First-principles data

r2SCAN+U gives InMnCl<sub>2</sub>F (P4/mmm, no. 123) a largest magnetic moment from the spin density integrated over an atomic sphere of 4.10 μB. r²SCAN gives Sc2Fe5SnB2 (P4/mbm) a largest magnetic moment from the spin density integrated over an atomic sphere of 2.27 μB and an energy difference E<sub>non</sub>-AM − E<sub>AM</sub> between the most stable non-altermagnetic and altermagnetic orders of -54 meV per magnetic atom. r²SCAN gives ordered Cr<sub>3</sub>Ga<sub>0.5</sub>Al<sub>0.5</sub> (Pm-3, no. 200) a largest magnetic moment from the spin density integrated over an atomic sphere of 2.94 μB. r²SCAN predicts that Zr2CoRh (P21/m) has a largest magnetic moment from the spin density integrated over an atomic sphere of 0.85 μB. r²SCAN predicts that Hf2Co2Pt2ZnAl (P-4m2) has a largest magnetic moment from the spin density integrated over an atomic sphere of 1.65 μB and an energy difference E<sub>non</sub>-AM − E<sub>AM</sub> between the most stable non-altermagnetic and altermagnetic orders of -1.1 meV per magnetic atom. r²SCAN predicts that FeTi<sub>3</sub>N (Cmcm, no. 63) has a largest magnetic moment from the spin density integrated over an atomic sphere of 1.11 μB. r²SCAN predicts that La3AlCrS7 (P63) has a largest magnetic moment from the spin density integrated over an atomic sphere of 3.36 μB and an energy difference E<sub>non</sub>-AM − E<sub>AM</sub> between the most stable non-altermagnetic and altermagnetic orders of -149 meV per magnetic atom. r²SCAN predicts that HfSnMoO6 (P42nm) has a largest magnetic moment from the spin density integrated over an atomic sphere of 1.07 μB and an energy difference E<sub>non</sub>-AM − E<sub>AM</sub> between the most stable non-altermagnetic and altermagnetic orders of -12 meV per magnetic atom. r²SCAN gives YGd<sub>3</sub>O<sub>6</sub> (R-3, no. 148) a largest magnetic moment from the spin density integrated over an atomic sphere of 6.84 μB. r²SCAN gives Mn<sub>3</sub>VP<sub>4</sub> (Pm, no. 6) a largest magnetic moment from the spin density integrated over an atomic sphere of 2.73 μB. r2SCAN+U predicts that CrInMgO<sub>4</sub> (P4<sub>1</sub>22, no. 91) has a largest magnetic moment from the spin density integrated over an atomic sphere of 2.46 μB and an energy difference E<sub>non</sub>-AM − E<sub>AM</sub> between the most stable non-altermagnetic and altermagnetic orders of -1.4 meV per magnetic atom. r2SCAN+rVV10 predicts that GdTeCl (P4/nmm) has a largest magnetic moment from the spin density integrated over an atomic sphere of 7.02 μB. r2SCAN+U+rVV10 gives FeCr<sub>2</sub>O<sub>10</sub>N (C2/m, no. 12) a largest magnetic moment from the spin density integrated over an atomic sphere of 3.99 μB. r²SCAN gives IrPtBi<sub>2</sub>O<sub>8</sub> (P2/m, no. 10) a largest magnetic moment from the spin density integrated over an atomic sphere of 0.55 μB. r²SCAN predicts that Ba4Ru3OsO12 (R-3m) has a largest magnetic moment from the spin density integrated over an atomic sphere of 1.01 μB. r2SCAN+rVV10 predicts that Na2PuZr2Te6 (C2/m) has a largest magnetic moment from the spin density integrated over an atomic sphere of 5.10 μB. r²SCAN predicts that Rh<sub>6</sub>Mn<sub>5</sub>Ge (Immm, no. 71) has a largest magnetic moment from the spin density integrated over an atomic sphere of 3.95 μB. r²SCAN predicts that BaAgF6 (P-1) has a largest magnetic moment from the spin density integrated over an atomic sphere of 0.38 μB. r²SCAN gives Zn<sub>2</sub>AgCaF<sub>8</sub> (I-4m2, no. 119) a largest magnetic moment from the spin density integrated over an atomic sphere of 0.59 μB. r2SCAN+U gives MoLi<sub>5</sub>O<sub>5</sub> (C2/m, no. 12) a largest magnetic moment from the spin density integrated over an atomic sphere of 0.50 μB. r2SCAN+rVV10 predicts that V<sub>2</sub>S (P4/nmm, no. 129) has a largest magnetic moment from the spin density integrated over an atomic sphere of 0.62 μB. r2SCAN+U+rVV10 predicts that TiUCl<sub>6</sub> (C2/m, no. 12) has a largest magnetic moment from the spin density integrated over an atomic sphere of 2.14 μB. r²SCAN predicts that NiCoZrSc (F-43m, no. 216) has a largest magnetic moment from the spin density integrated over an atomic sphere of 1.45 μB. r²SCAN predicts that GaMn<sub>6</sub>ZrGe<sub>5</sub> (P-6m2, no. 187) has a largest magnetic moment from the spin density integrated over an atomic sphere of 2.46 μB and an energy difference E<sub>non</sub>-AM − E<sub>AM</sub> between the most stable non-altermagnetic and altermagnetic orders of -74 meV per magnetic atom.